Calculated properties

AuCoFe₃Ti [R3m] by DFT (r2SCAN) (remark: doubtful) → total magnetic moment per atom 1.33 μ_B/atom
GeHRhSr [P4/mmm] by DFT (r2SCAN) → total magnetic moment per atom 0.00 μ_B/atom
AgNi₃ [Pm3̄m], lattice parameters set to Ni₃In values by TPSS → total magnetic moment per atom 0.39 μ_B/atom
O₁₇Sb₈Zn₃Zr [P1] by r²SCAN+rVV10 → total magnetic moment per atom 0.00 μ_B/atom
Zn2AuInTe4 [I-42m] by r²SCAN+rVV10 → total magnetic moment per atom 0.00 μ_B/atom
La4Ge2Bi [I-42d] by DFT (r2SCAN) → total magnetic moment per atom 0.10 μ_B/atom
CrPu₂Rb₃Se₆ [C2/m] by r²SCAN+rVV10 → total magnetic moment per atom 1.08 μ_B/atom
Nb₆NiV [I4/mmm] by DFT (r2SCAN) → total magnetic moment per atom 0.00 μ_B/atom
CrNbO₆Sr₂ [C2/m], under an applied pressure of 4 GPa by DFT (r2SCAN) (remark: not the ground state) → total magnetic moment per atom 0.30 μ_B/atom
GdO₄V [P4/nbm], uniaxial [110] strain of -1% by DFT (PBEsol) → total magnetic moment per atom 1.17 μ_B/atom
MnPd [P4/mmm], uniaxial [001] strain of +0.75% by DFT-LDA → total magnetic moment per atom 0.00 μ_B/atom
Ba₁₂P₂Sb₅ [C2/m] by r²SCAN+rVV10 → total magnetic moment per atom 0.14 μ_B/atom
F₆UV [Fm3̄m] by r²SCAN+U → total magnetic moment per atom 0.62 μ_B/atom
BiO₅PV [P1̄] by r²SCAN+U → total magnetic moment per atom 0.00 μ_B/atom
Ni2FeSbO6 [R3] by r²SCAN+U → total magnetic moment per atom 0.10 μ_B/atom
Cu2HfGa [P63/mmc] by DFT (PBEsol) → total magnetic moment per atom 0.00 μ_B/atom